First-principles data

Task: estimate the HSE06 result for inverse spinel cupric ferrite (space group Imma).
Answer: cell volume V (28 atoms) 295.4 Å³ and volume per atom 10.55 Å³

Task: estimate the vdW-DF3-opt2 result for hexagonal La2Ni2GeAs (space group P-6m2).
Answer: cell volume V (6 atoms) 123.8 Å³ and volume per atom 20.64 Å³

Q: What does SevenNet-l3i5+D3(BJ) (machine-learned potential) give for rhombohedral indium(II) selenide (space group R3m)?
A: The unit cell volume (hexagonal axes) is 357.4 Å³ and the number of atoms in the cell is 12.

Q: What does r2SCAN+rVV10 give for Rb2CuAs (space group Cmcm)?
A: The unit-cell volume is 483.0 Å³ and the number of atoms in the cell is 16.

Q: What does r2SCAN give for tetragonal Ti3Cu2 (space group I4/mmm)?
A: The volume of the unit cell (Z = 2) is 147.4 Å³ and the volume per atom is 14.74 Å³.

Q: What does r2SCAN give for trigonal CeScNi2Ge2 (space group P-3m1)?
A: The unit cell volume (Z = 1) is 105.8 Å³.

Task: estimate the r2SCAN result for tetragonal Pt2Ga2Bi (space group I4/mmm).
Answer: cell volume V 186.4 Å³ and number of formula units Z 2

Task: estimate the revPBE result for rock-salt ytterbium(II) selenide (space group Fm-3m).
Answer: cell volume V 208.4 Å³ and number of atoms in the cell 8

Task: estimate the MACE-MPA-0 (machine-learned potential) result for rhombohedral lithium indate (space group R-3m).
Answer: unit cell volume (hexagonal axes) 135.7 Å³ and number of formula units Z 3

Q: What does PBE give for cubic In3GaAs4 (space group P-43m)?
A: The unit cell volume is 224.9 Å³ and the number of formula units Z is 1.

Task: estimate the revPBE+D3 result for triclinic Pb2V2O5(SeO3)2 (space group P-1) (remark: D3 may have made this false).
Answer: conventional cell volume 496.7 Å³ and number of formula units Z 2

Task: estimate the r2SCAN result for In2Ga2PAsSb2 (space group Amm2).
Answer: cell volume 447.0 Å³, number of formula units Z 2 and volume per atom 27.94 Å³

Q: What does HSE06 give for tetragonal Zr2Au2AlGa (space group P-4m2)?
A: The unit cell volume is 123.2 Å³, the number of formula units Z is 1 and the volume per atom is 20.53 Å³.

Task: estimate the PET-MAD-S 1.6 (machine-learned potential) result for monoclinic Al3As2Sb (space group P2/m).
Answer: volume of the conventional unit cell (12 atoms) 241.2 Å³

Task: estimate the optPBE-vdW result for tetragonal Ba2HfS4 (space group I4/mmm).
Answer: conventional cell volume (Z = 2) 390.3 Å³ and volume per atom 27.88 Å³

Q: What does r2SCAN give for Hf2RhZn (space group P4/mmm)?
A: The volume of the conventional unit cell (Z = 1) is 69.84 Å³.